titania (space group Pna21) | LDA+U | volume of the conventional unit cell 292.8 Å³ | number of atoms in the cell 12
HfZrS3Te (space group Pm) | r2SCAN+D3(BJ) | unit cell volume 299.8 Å³ | number of atoms in the cell 12